Task: estimate the r2SCAN+rVV10 result for chalcopyrite BeGeAs2.
Answer: ρ 4.90 g/cm^3 and atomization energy per atom 3.76 eV/atom

Task: estimate the r2SCAN result for ZnGdSi (space group P6_3/mmc).
Answer: ρ 6.95 g/cm^3, atomization energy per atom 4.07 eV/atom and DOS at EF 0.50 per eV per atom